[r²SCAN+rVV10] NaLa2Ag3Te8 (P4mm): net moment per formula unit = 0.00 μB
[r²SCAN+rVV10] Tl4BaV2O8 (P42/mnm): net moment per formula unit = 0.00 μB
[r2SCAN] YNiBC (P4/nmm): net moment per formula unit = 0.00 μB
[HSE06] CaGaAlO4 (P1): net moment per formula unit = 0.00 μB
[PBE] CuCo (P-6m2): net moment per formula unit = 1.56 μB
[BEEF-vdW] Mn3CoGa4 (P4/mmm) (remark: another spin order may be lower): net moment per formula unit = 7.22 μB
[r2SCAN] Ca4MgPt3 (I4/mcm): net moment per formula unit = 0.00 μB
[r²SCAN+rVV10] Cs3(PF6)Te (P4/mbm): net moment per formula unit = 0.00 μB
[r2SCAN] FeIr2 (Cmcm): net moment per formula unit = 0.00 μB
[r2SCAN] ZrCo5 (F-43m): net moment per formula unit = 7.67 μB
[PBEsol] Ru4NiRh3Co6 (Pm) (remark: another spin order may be lower): net moment per formula unit = 11.39 μB
[r2SCAN] BeB2O4 (R-3): net moment per formula unit = 0.00 μB
[r2SCAN] Li2Te2O5 (Pbcn): net moment per formula unit = 0.00 μB
[r²SCAN+U] Y2NiSiO6 (C2/m): net moment per formula unit = 0.00 μB
[r²SCAN+U] CoFe2TiO6 (R3): net moment per formula unit = 7.0 μB
[r²SCAN+rVV10] antifluorite Na2S (Fm-3m): net moment per formula unit = 0.00 μB
[r2SCAN] Ga3P4H3 (R3m): net moment per formula unit = 0.00 μB
[vdW-DF3-opt2] As3Te2 (R-3m): net moment per formula unit = 0.00 μB
[PBEsol] CrCoSe2 (P-31m) (remark: doubtful; another spin order may be lower): net moment per formula unit = 3.66 μB
[PBEsol+SOC] HfTiNbMn3 (I4/mmm) (remark: another spin order may be lower): net moment per formula unit = 1.33 μB
[WC] FePt2Co (Pmmm) (remark: another spin order may be lower): net moment per formula unit = 5.48 μB
[r²SCAN+U] CuNiMnO4 (Imma): net moment per formula unit = 4.00 μB
[PBEsol+SOC] MnCuPtAu (Pmmm): net moment per formula unit = 0.00 μB
[r2SCAN] Ba3Hf2SnO9 (P63/mmc): net moment per formula unit = 0.00 μB